Q: What does r2SCAN meta-GGA give for zirconium palladium hydride (Zr2PdH2) [I4/mmm, tetragonal]?
A: The energy above hull is 61 meV/atom, the cohesive energy is 4.62 eV/atom, the states at Fermi level is 0.68 per eV per atom, the unenhanced Sommerfeld coefficient is 7.95 mJ/(mol K²) and the density is 7.48 g/cm³.

Q: What does r2SCAN+rVV10 give for Ge2Se3 [R-3m, rhombohedral]?
A: The vibrational entropy (50 K) is 24.5 J/(mol K), the vibrational entropy (100 K) is 73.5 J/(mol K), the vibrational entropy (200 K) is 146.5 J/(mol K), the vibrational entropy (298 K) is 193.5 J/(mol K), the vibrational entropy (600 K) is 279.0 J/(mol K) and the vibrational entropy (1000 K) is 342.0 J/(mol K).

Q: What does r2SCAN+rVV10 give for La3PtBi [Cmcm]?
A: The energy above hull is 59 meV/atom, the cohesive energy is 5.28 eV/atom, the states at Fermi level is 0.89 per eV per atom, the unenhanced Sommerfeld coefficient is 10.45 mJ/(mol K²), the density is 8.66 g/cm³ and the formation energy with spin-orbit coupling is -0.987 eV/atom.

Task: estimate the r2SCAN meta-GGA result for SrRh2Ga3 [Cmcm].
Answer: energy above hull 0.0 meV/atom, cohesive energy 4.27 eV/atom, states at Fermi level 0.36 per eV per atom, unenhanced Sommerfeld coefficient 5.10 mJ/(mol K²) and density 7.46 g/cm³

Q: What does r2SCAN meta-GGA give for Sc5InGa4 [P4/mmm]?
A: The energy above hull is 53 meV/atom, the cohesive energy is 3.99 eV/atom, the states at Fermi level is 0.39 per eV per atom, the unenhanced Sommerfeld coefficient is 9.1 mJ/(mol K²) and the density is 5.29 g/cm³.

Task: estimate the r2SCAN meta-GGA result for SrSnO3 [Cmcm].
Answer: lowest optical phonon at the zone centre (negative if imaginary) 93.54 cm⁻¹, mean linear thermal expansion coefficient at 300 K 8.125 10⁻⁶/K, mean Grüneisen parameter at 300 K 1.383, heat capacity at constant pressure at 300 K 101.15 J/(mol K) and entropy at 298.15 K 102.95 J/(mol K)

Q: What does r2SCAN+U give for calcium manganese fluoride (Ca4MnF10) [R-3m, rhombohedral]?
A: The isochoric heat capacity (50 K) is 42 J/(mol K), the isochoric heat capacity (100 K) is 150 J/(mol K), the isochoric heat capacity (200 K) is 280 J/(mol K), the isochoric heat capacity (298 K) is 327 J/(mol K), the isochoric heat capacity (600 K) is 362 J/(mol K) and the isochoric heat capacity (1000 K) is 369 J/(mol K).

Q: What does r2SCAN meta-GGA give for K3GdSi2O7 [P63/mcm, hexagonal]?
A: The isochoric heat capacity (50 K) is 62 J/(mol K), the isochoric heat capacity (100 K) is 134 J/(mol K), the isochoric heat capacity (200 K) is 205 J/(mol K), the isochoric heat capacity (298 K) is 243 J/(mol K), the isochoric heat capacity (600 K) is 294 J/(mol K) and the isochoric heat capacity (1000 K) is 312 J/(mol K).

Task: estimate the r2SCAN meta-GGA result for nickel palladium nitride (Ni4PdN) [C2/c, monoclinic].
Answer: energy above hull 60 meV/atom, cohesive energy 4.54 eV/atom, states at Fermi level 0.81 per eV per atom, unenhanced Sommerfeld coefficient 11.46 mJ/(mol K²) and density 9.21 g/cm³

Task: estimate the r2SCAN meta-GGA result for the Ba-Sr-In-Sn compound BaSrIn2Sn2 [P63/mmc, hexagonal].
Answer: energy above hull 0.0 meV/atom, cohesive energy 3.21 eV/atom, states at Fermi level 0.11 per eV per atom, unenhanced Sommerfeld coefficient 1.56 mJ/(mol K²), density 5.79 g/cm³ and formation energy with spin-orbit coupling -0.687 eV/atom

Q: What does r2SCAN+rVV10 give for a-HfO2–TiO2–SrO (75 mol% HfO2, 16 mol% TiO2, 9 mol% SrO) (remark: a learned potential made the glass)?
A: The vibrational entropy at 300 K is 2.45 k_B per atom and the zero-point energy is 67.5 meV/atom.

Task: estimate the r2SCAN meta-GGA result for Sc6Ga2CO [Fm-3m].
Answer: energy above hull 0.0 meV/atom, cohesive energy 5.28 eV/atom, states at Fermi level 0.44 per eV per atom, unenhanced Sommerfeld coefficient 10.4 mJ/(mol K²) and density 4.26 g/cm³

Q: What does r2SCAN, harmonic give for C11b FeAl2?
A: The ratio of the lowest phonon gap's upper edge to its lower (1 if there is no gap) by r2SCAN is 1, the zero-point energy by r2SCAN is 54.2 meV per atom and the vibrational entropy at 298 K by r2SCAN is 60.0 J/(mol K).

Q: What does r2SCAN meta-GGA give for pyrite-type SiN2?
A: The lowest optical phonon at the zone centre (negative if imaginary) is 418.6 cm⁻¹, the mean linear thermal expansion coefficient at 300 K is 2.984 10⁻⁶/K, the mean Grüneisen parameter at 300 K is 1.182, the heat capacity at constant pressure at 300 K is 35.25 J/(mol K) and the entropy at 298.15 K is 17.352 J/(mol K).

Q: What does r2SCAN meta-GGA give for SrAgAu2Ga [I-4m2]?
A: The energy above hull is 69 meV/atom, the cohesive energy is 3.36 eV/atom, the states at Fermi level is 0.32 per eV per atom, the unenhanced Sommerfeld coefficient is 3.75 mJ/(mol K²), the density is 9.79 g/cm³ and the formation energy with spin-orbit coupling is -0.495 eV/atom.

Q: What does r2SCAN meta-GGA give for calcium cobalt silicide (CaCoSi3) [Cmmm, orthorhombic]?
A: The energy above hull is 96 meV/atom, the cohesive energy is 4.55 eV/atom, the states at Fermi level is 0.50 per eV per atom, the unenhanced Sommerfeld coefficient is 5.90 mJ/(mol K²) and the density is 3.66 g/cm³.

Task: estimate the r2SCAN meta-GGA result for Sc4CSb2 [I4/mmm, tetragonal].
Answer: energy above hull 0.0 meV/atom, cohesive energy 5.11 eV/atom, states at Fermi level 0.70 per eV per atom, unenhanced Sommerfeld coefficient 11.55 mJ/(mol K²), density 4.93 g/cm³ and formation energy with spin-orbit coupling -0.992 eV/atom

Task: estimate the PBEsol+DMFT result for vanadium copper germanide (VCu2Ge) [I4/mmm, tetragonal] (uniaxial strain ε = -2% along [110]).
Answer: electronic heat capacity coefficient γ 15.272 mJ/(mol K²)

Q: What does r2SCAN meta-GGA give for cobalt manganese sulfide (Co2MnS4) [Fd-3m, cubic]?
A: The isochoric heat capacity (50 K) is 17.5 J/(mol K), the isochoric heat capacity (100 K) is 65.1 J/(mol K), the isochoric heat capacity (200 K) is 128.1 J/(mol K), the isochoric heat capacity (298 K) is 150.5 J/(mol K), the isochoric heat capacity (600 K) is 168.0 J/(mol K) and the isochoric heat capacity (1000 K) is 172.2 J/(mol K).

Task: estimate the r2SCAN+U result for MnZr4(PO4)6 [R-3, rhombohedral].
Answer: vibrational entropy (50 K) 46 J/(mol K), vibrational entropy (100 K) 161 J/(mol K), vibrational entropy (200 K) 399 J/(mol K), vibrational entropy (298 K) 602 J/(mol K), vibrational entropy (600 K) 1071 J/(mol K) and vibrational entropy (1000 K) 1474 J/(mol K)

Task: estimate the r2SCAN meta-GGA result for L10 TaIr.
Answer: energy above hull 1 meV/atom, cohesive energy 8.19 eV/atom, states at Fermi level 0.68 per eV per atom, unenhanced Sommerfeld coefficient 3.20 mJ/(mol K²), density 19.58 g/cm³ and formation energy with spin-orbit coupling -0.654 eV/atom

Q: What does r2SCAN+rVV10 give for a-ZrO2–MgO (60 mol% ZrO2, 40 mol% MgO) (remark: a learned potential made the glass)?
A: The vibrational entropy at 300 K is 2.16 k_B per atom and the zero-point energy is 69.2 meV/atom.

Q: What does r2SCAN meta-GGA give for ScRhPdAl [F-43m]?
A: The energy above hull is 46 meV/atom, the cohesive energy is 5.31 eV/atom, the states at Fermi level is 0.58 per eV per atom, the unenhanced Sommerfeld coefficient is 5.48 mJ/(mol K²) and the density is 7.60 g/cm³.

Q: What does PBEsol+DMFT give for the La-Co-Ga compound LaCo4Ga [Cmmm, orthorhombic]?
A: The electronic heat capacity coefficient γ is 119.52 mJ/(mol K²).